Simulation summary

r2SCAN predicts that tetragonal Mn2PtAl (#119) has a zz component of the Al electric-field-gradient tensor in its principal axis system of 0.56 ×10²¹ V/m², a quadrupole asymmetry parameter for aluminum of 0.43, an Al quadrupolar coupling constant CQ (absolute value) of 2.00 MHz and a maximum aluminum nuclear quadrupole resonance (NQR) frequency of 0.580 MHz. r2SCAN gives triclinic Cu6OF11 (#1) a zz component of the O electric-field-gradient tensor in its principal axis system of -17.3 ×10²¹ V/m², a quadrupole asymmetry parameter for oxygen of 0.39, an O quadrupolar coupling constant CQ (absolute value) of 10.7 MHz and a maximum oxygen nuclear quadrupole resonance (NQR) frequency of 3.12 MHz. r2SCAN predicts that Yb2O2(CO3) (Cmcm) has a zz component of the C electric-field-gradient tensor in its principal axis system of 2.86 ×10²¹ V/m² and a quadrupole asymmetry parameter for carbon of 0.17. r2SCAN predicts that VZn2 (Cmcm) has a zz component of the V electric-field-gradient tensor in its principal axis system of -0.32 ×10²¹ V/m², a quadrupole asymmetry parameter for vanadium of 0.45, a V quadrupolar coupling constant CQ (absolute value) of 0.403 MHz and a maximum vanadium nuclear quadrupole resonance (NQR) frequency of 0.085 MHz. r2SCAN+rVV10 gives orthorhombic Na2AgCaBr5 (#36) a zz component of the Ag electric-field-gradient tensor in its principal axis system of -5.44 ×10²¹ V/m², a quadrupole asymmetry parameter for silver of 0.34, a zz component of the Ca electric-field-gradient tensor in its principal axis system of -0.38 ×10²¹ V/m², a quadrupole asymmetry parameter for calcium of 0.58, a Ca quadrupolar coupling constant CQ (absolute value) of 0.374 MHz and a maximum calcium nuclear quadrupole resonance (NQR) frequency of 0.077 MHz. r2SCAN gives monoclinic La2Ni2Cu3 (#12) a zz component of the La electric-field-gradient tensor in its principal axis system of -6.19 ×10²¹ V/m², a quadrupole asymmetry parameter for lanthanum of 0.34, a La quadrupolar coupling constant CQ (absolute value) of 30.8 MHz, a maximum lanthanum nuclear quadrupole resonance (NQR) frequency of 6.53 MHz, a zz component of the Ni electric-field-gradient tensor in its principal axis system of 4.92 ×10²¹ V/m² and a quadrupole asymmetry parameter for nickel of 0.29. r2SCAN gives orthorhombic YRh2Si (#63) a zz component of the Y electric-field-gradient tensor in its principal axis system of -2.99 ×10²¹ V/m², a quadrupole asymmetry parameter for yttrium of 0.42, a zz component of the Si electric-field-gradient tensor in its principal axis system of -2.35 ×10²¹ V/m² and a quadrupole asymmetry parameter for silicon of 0.07. r2SCAN+rVV10 predicts that CsYGeCl6 (P312) has a zz component of the Ge electric-field-gradient tensor in its principal axis system of -0.145 ×10²¹ V/m², a quadrupole asymmetry parameter for germanium of 0.00, a Ge quadrupolar coupling constant CQ (absolute value) of 0.685 MHz, a maximum germanium nuclear quadrupole resonance (NQR) frequency of 0.114 MHz, a zz component of the Cl electric-field-gradient tensor in its principal axis system of -5.09 ×10²¹ V/m² and a quadrupole asymmetry parameter for chlorine of 0.96. r2SCAN+rVV10 predicts that orthorhombic RbAg2NbSe4 (#40) has a zz component of the Rb electric-field-gradient tensor in its principal axis system of -2.05 ×10²¹ V/m², a quadrupole asymmetry parameter for rubidium of 0.44, a Rb quadrupolar coupling constant CQ (absolute value) of 6.62 MHz, a maximum rubidium nuclear quadrupole resonance (NQR) frequency of 3.42 MHz, a zz component of the Nb electric-field-gradient tensor in its principal axis system of -1.57 ×10²¹ V/m² and a quadrupole asymmetry parameter for niobium of 0.06. r2SCAN predicts that orthorhombic TiRu6Si5 (#65) has a zz component of the Ti electric-field-gradient tensor in its principal axis system of -0.37 ×10²¹ V/m², a quadrupole asymmetry parameter for titanium of 0.67, a Ti quadrupolar coupling constant CQ (absolute value) of 2.19 MHz and a maximum titanium nuclear quadrupole resonance (NQR) frequency of 0.447 MHz. r2SCAN predicts that trigonal RaHfTeO6 (#163) has a zz component of the Ra electric-field-gradient tensor in its principal axis system of -20.8 ×10²¹ V/m², a quadrupole asymmetry parameter for radium of 0.00, a zz component of the Hf electric-field-gradient tensor in its principal axis system of 15.3 ×10²¹ V/m², a quadrupole asymmetry parameter for hafnium of 0.00, a Hf quadrupolar coupling constant CQ (absolute value) of 1250 MHz and a maximum hafnium nuclear quadrupole resonance (NQR) frequency of 268 MHz. r2SCAN gives Nb8V2W (C2/m) a zz component of the V electric-field-gradient tensor in its principal axis system of -0.55 ×10²¹ V/m², a quadrupole asymmetry parameter for vanadium of 0.99, a V quadrupolar coupling constant CQ (absolute value) of 0.695 MHz, a maximum vanadium nuclear quadrupole resonance (NQR) frequency of 0.133 MHz, a zz component of the W electric-field-gradient tensor in its principal axis system of -4.16 ×10²¹ V/m² and a quadrupole asymmetry parameter for tungsten of 0.09. r2SCAN gives tetragonal SrY2In2 (#127) a zz component of the Sr electric-field-gradient tensor in its principal axis system of 6.67 ×10²¹ V/m², a quadrupole asymmetry parameter for strontium of 0.00, a Sr quadrupolar coupling constant CQ (absolute value) of 49.2 MHz, a maximum strontium nuclear quadrupole resonance (NQR) frequency of 8.20 MHz, a zz component of the Y electric-field-gradient tensor in its principal axis system of 5.98 ×10²¹ V/m² and a quadrupole asymmetry parameter for yttrium of 0.58. r2SCAN predicts that orthorhombic Cd(SH)Cl (#31) has a zz component of the S electric-field-gradient tensor in its principal axis system of 12.0 ×10²¹ V/m², a quadrupole asymmetry parameter for sulfur of 0.30, a S quadrupolar coupling constant CQ (absolute value) of 20.1 MHz, a maximum sulfur nuclear quadrupole resonance (NQR) frequency of 10.2 MHz, a zz component of the Cl electric-field-gradient tensor in its principal axis system of -8.13 ×10²¹ V/m² and a quadrupole asymmetry parameter for chlorine of 0.42. r2SCAN gives cubic CaAg4Ga (#216) a zz component of the Ca electric-field-gradient tensor in its principal axis system of 0.00 ×10²¹ V/m², a zz component of the Ag electric-field-gradient tensor in its principal axis system of -9.07 ×10²¹ V/m², a quadrupole asymmetry parameter for silver of 0.00 and a zz component of the Ga electric-field-gradient tensor in its principal axis system of 0.00 ×10²¹ V/m². r2SCAN predicts that orthorhombic V12MoSi3 (#47) has a zz component of the Mo electric-field-gradient tensor in its principal axis system of 5.48 ×10²¹ V/m², a quadrupole asymmetry parameter for molybdenum of 0.49, a Mo quadrupolar coupling constant CQ (absolute value) of 2.91 MHz and a maximum molybdenum nuclear quadrupole resonance (NQR) frequency of 0.838 MHz.